First-principles data

Task: estimate the DFT-PBEsol result for ZrTaMoSi6 (P2).
Answer: min. optical phonon freq. at Γ (imag. as negative) 126.9 cm-1, dimensionless electron–phonon coupling λ_el-ph 0.360 and conduction-electron mean free path at 300 K 8.279 nm

Task: estimate the r2SCAN, with independent particles result for Hf4C3Br2 (P-3m1) (gap: HSE06, wavelength: 193, period: 100, width: 30, height: 150).
Answer: refractive index n of the film at 193 nm 2.21 and film k at 193 nm 1.37

Task: estimate the r2SCAN+rVV10 result for PbLa3I3 (I4132).
Answer: volume-normalized absorption cross section of a small nanosphere in water (400–700 nm) 16 μm²/μm³ and volume-normalized absorption cross section of a small nanosphere in water (700–1350 nm) 15 μm²/μm³

Q: What does DFT-HSE06 give for an In2TiO3(100) slab (Pnma) (top layer O, then O and In, from the bulk band edges)?
A: The surface electron affinity is 3.4 eV.

Q: What does DFT-r2SCAN give for Cu16Zn7NiSn8S32 (P1)?
A: The mass per unit volume is 4.61 g/cm³, the energy relative to competing phases is 5 meV/atom, the atomisation energy per atom is 3.65 eV per atom and the DOS(E_F) is 0.00 per eV per atom.

Q: What does DFT-HSE06 give for Ca3SnSe4 (R-3m)?
A: The computed bandgap is 2.1 eV.

Task: estimate the MACE-MPA-0 (machine-learned potential) result for Zr6FeSb2 (P-62m).
Answer: cell volume per atom 21 Å³/atom

Q: What does DFT-r2SCAN give for W5B21 (P6_3/m) (remark: in the model cell's axes, which needn't be the real crystal's)?
A: The single-crystal elastic constant C11 is 641 GPa, the single-crystal elastic constant C12 is 110 GPa, the single-crystal elastic constant C13 is 147 GPa, the single-crystal elastic constant C33 is 558 GPa, the single-crystal elastic constant C44 is 271 GPa and the single-crystal elastic constant C66 is 266 GPa.

Task: estimate the r2SCAN+rVV10 result for C11H12F2O4 (C2).
Answer: C44 10.3 GPa, C55 8.4 GPa, C66 5.6 GPa, C15 -0.3 GPa, C25 2.4 GPa and C35 -3.5 GPa

Task: estimate the DFT-r2SCAN result for TaSiSb (P4/nmm).
Answer: computed bandgap 0.0 eV

Task: estimate the DFT-r2SCAN result for Pr14C14Cl9 (Pc).
Answer: nearest-neighbour spacing d(C–C) 1.32 Å, shortest Pr–C distance 2.41 Å and shortest Pr–Cl distance 2.89 Å

Task: estimate the DFT-r2SCAN result for Pt3Ge2 (Cmcm).
Answer: C44 74.9 GPa, C55 61.6 GPa and C66 44.3 GPa